Calculations on Ba2CoMnAl2F14 (space group C2/c) with r2SCAN+U yield an elastic tensor component C11 of 109 GPa, an elastic tensor component C12 of 61.3 GPa, an elastic tensor component C13 of 45.2 GPa, an elastic tensor component C22 of 128 GPa, an elastic tensor component C23 of 48.5 GPa and an elastic tensor component C33 of 146 GPa.